DFT results

1. Ge₂RhRuSr₂ (#115): DFT (r2SCAN) ωp 2.86 eV, vF,rms 3.63 ×10⁵ m/s, λ × ρ0 22.3 ×10⁻¹⁶ Ω m², minimum plasma frequency 2.80 eV, maximum Drude plasma frequency 2.97 eV, resistivity–mean free path product along the best axis 21.2 ×10⁻¹⁶ Ω m²